First-principles data

CaMo2O4 (I-4m2), double counting: following, bands: pbesol, kelvin: 600
functional: PBEsol+DMFT at 600 K, paramagnetic
DMFT gap in the paramagnetic phase: 0.0 eV
largest long-lived local moment along one axis in paramagnetic DMFT: 0.88 μ_B
largest DMFT instantaneous local moment m_inst along the spin quantisation axis: 1.81 μ_B

CoNi6Ga (P4/mmm)
functional: PBEsol+DMFT at 600 K with a fixed double counting, paramagnetic
DMFT gap in the paramagnetic phase: 0.0 eV
mass enhancement m*/m from DFT+DMFT: 2.71
coefficient of the T-linear electronic heat capacity per formula unit in DMFT: 155.0 mJ/(mol K²)
largest DMFT instantaneous local moment m_inst along the spin quantisation axis: 1.78 μ_B
largest long-lived local moment along one axis in paramagnetic DMFT: 1.36 μ_B